C10H6In2F4N4 (C2/m) was studied in SCAN0, where its calculated lowest direct bandgap equals 5.382 eV.
Co₂Pt₂Ni₃ (R3̄m, rhombohedral) (-3.6% uniaxial strain along [1-100]) was studied in PBEsol, where its volume equals 11.9 Å3/atom.
CaMnB₂O₅ (P2₁/c, monoclinic) was studied in r2SCAN+U and HSE06, where its ν of the strongest IR band equals 1159 cm⁻¹, its integrated molar absorption coefficient of the strongest IR band equals 1792 km/mol, its total infrared absorption intensity equals 6921 km/mol and its highest polar LO phonon frequency equals 1464 cm⁻¹.
An yttrium substitutional on platinum (Y_{Pt}) in NiAs-type PtSn (1 in 16) was studied in r2SCAN (remark: doubtful), where its energy of substitution equals 1.39 eV.
PbSnS₂ (Pmc2₁, orthorhombic) was studied in r2SCAN+rVV10, where its EFG V_zz (Pb) equals -11.9 ×10²¹ V/m², its EFG asymmetry parameter η at the Pb site equals 0.69, its EFG V_zz (Sn) equals -16.0 ×10²¹ V/m² and its EFG asymmetry parameter η at the Sn site equals 0.18.
C₂H₂Cl₂Cu₂N₃ (Pnna, orthorhombic) was studied in HSE06, where its calculated minimum direct band gap equals 1.71 eV.
Within r2SCAN, an yttrium substitutional on zirconium (Y_{Zr}) in ZrNiCuSi₂ (I4̄m2, tetragonal) (1 in 5) is found to have a density of electronic states g(E) within roughly 0.4 eV on either side of the Fermi level of 0.308 states/eV per atom.
Pb(PF₆)Br (P1, triclinic) was studied in r2SCAN, where its EFG V_zz (Pb) equals 22.2 ×10²¹ V/m², its EFG asymmetry parameter η at the Pb site equals 0.96, its EFG V_zz (P) equals 2.96 ×10²¹ V/m², its EFG asymmetry parameter η at the P site equals 0.50, its EFG V_zz (Br) equals -23.1 ×10²¹ V/m² and its EFG asymmetry parameter η at the Br site equals 0.29.